DFT results

We ran r2SCAN+rVV10 on GeIrF8 (space group C2/c) and found that its density is 5.74 g/cm³, its energy above competing phases is 9 meV/atom and its cohesive energy is 3.95 eV/atom.
We ran r2SCAN+rVV10 on ε-GaSe and found that its density is 5.03 g/cm³, its energy above competing phases is -90 meV/atom and its cohesive energy is 3.54 eV/atom. Measurements on GaSe (hexagonal, layered) find a density of 5.03 g/cm³.
We ran r2SCAN+rVV10 on (In2O3)0.652(SnO2)0.261(Ga2O3)0.087 glass (remark: a learned potential made the glass) and found that its density is 6.78 g/cm³.
We ran DFT (r2SCAN) on CuAgC (space group P2/m) and found that its density is 7.97 g/cm³, its energy above competing phases is 98 meV/atom, its cohesive energy is 4.69 eV/atom and its states at Fermi level is 0.19 per eV per atom.
We ran DFT (r2SCAN) on AcRhO3 (space group Pnma) and found that its density is 9.56 g/cm³, its energy above competing phases is -81 meV/atom and its cohesive energy is 5.84 eV/atom.
When Ni5Zn3GaAs (space group P4mm) is calculated with r2SCAN+rVV10, the density is 8.53 g/cm³, the energy above competing phases is 112 meV/atom, the cohesive energy is 3.75 eV/atom and the states at Fermi level is 0.52 per eV per atom.
We ran DFT-PBEsol on HfSi2O6 (space group C2/c) and found that its density is 4.79 g/cm³ and its energy above competing phases is 52 meV/atom.
When InNbCN (space group P-6m2) is calculated with DFT (r2SCAN), the density is 8.012 g/cm³, the mean distance to the nearest neighbour is 2.258 Å, the lattice constant a is 3.169 Å, the lattice constant c is 11.14 Å and the mean distance from the In site to its 6 nearest neighbours is 2.362 Å.
When Ge16As31Se53 glass is calculated with r2SCAN+rVV10 (remark: a learned potential made the glass), the density is 4.33 g/cm³.
We ran r2SCAN+rVV10 on amorphous Al80B20 oxide (remark: a learned potential made the glass) and found that its density is 3.04 g/cm³.
We ran DFT (r2SCAN) on Cd5Hg2Se2Te5 (space group R3m) and found that its density is 6.225 g/cm³, its mean distance to the nearest neighbour is 2.769 Å, its lattice constant a is 4.565 Å, its lattice constant c is 78.01 Å and its mean distance from the Hg site to its 4 nearest neighbours is 2.799 Å.
We ran DFT (r2SCAN) on CdScO2 (space group R-3m) and found that its density is 5.42 g/cm³, its energy above competing phases is 213 meV/atom, its cohesive energy is 5.21 eV/atom and its states at Fermi level is 0.28 per eV per atom.
We ran DFT (r2SCAN) on NdMn6Ge6 (space group P6/mmm) and found that its density is 7.78 g/cm³, its energy above competing phases is 90 meV/atom and its states at Fermi level is 0.35 per eV per atom.
When Fe70Ta5B18P7 glass is calculated with DFT (r2SCAN) (remark: a learned potential made the glass), the density is 7.95 g/cm³.
When Zn2ScAlSe5 (space group R3m) is calculated with optB86b-vdW, the density is 4.65 g/cm³ and the energy above competing phases is 83 meV/atom.
When Hf4InC2As (space group P-6m2) is calculated with DFT (r2SCAN), the density is 11.55 g/cm³, the mean distance to the nearest neighbour is 2.449 Å, the lattice constant a is 3.364 Å, the lattice constant c is 13.60 Å and the mean distance from the As site to its 12 nearest neighbours is 3.043 Å.
When CdAl2GeAs4 (space group I-4) is calculated with r2SCAN+rVV10, the density is 4.71 g/cm³ and the cohesive energy is 3.48 eV/atom.
When ThZr3N (space group Pmn21) is calculated with DFT (r2SCAN), the density is 8.03 g/cm³, the energy above competing phases is 120 meV/atom, the cohesive energy is 6.27 eV/atom and the states at Fermi level is 0.73 per eV per atom.
When Ti5Ta4N7 (space group R-3m) is calculated with DFT (r2SCAN), the density is 10.07 g/cm³, the energy above competing phases is 36 meV/atom, the cohesive energy is 7.11 eV/atom and the states at Fermi level is 0.43 per eV per atom.
When Ba2ScInSnO3 (space group P4/nmm) is calculated with DFT (r2SCAN), the density is 6.01 g/cm³, the energy above competing phases is 31 meV/atom, the cohesive energy is 5.19 eV/atom and the states at Fermi level is 0.06 per eV per atom.
We ran r2SCAN+U+rVV10 on α-MoCl5 (space group C2/m) and found that its density is 3.02 g/cm³ and its energy above competing phases is -12 meV/atom. Measurements on it find a density of 2.93 g/cm³ (given as specific gravity).
When TaS5 (space group P21/m) is calculated with r2SCAN+D4, the density is 4.37 g/cm³, the energy above competing phases is 101 meV/atom and the states at Fermi level is 0.27 per eV per atom.
When YSc2Hf6Al3 (space group P4/mmm) is calculated with DFT (r2SCAN), the density is 8.77 g/cm³, the energy above competing phases is 105 meV/atom, the cohesive energy is 5.26 eV/atom and the states at Fermi level is 0.57 per eV per atom.
When PtAuO4 (space group R-3m) is calculated with DFT (r2SCAN), the density is 9.80 g/cm³, the cohesive energy is 3.67 eV/atom and the states at Fermi level is 0.111 per eV per atom.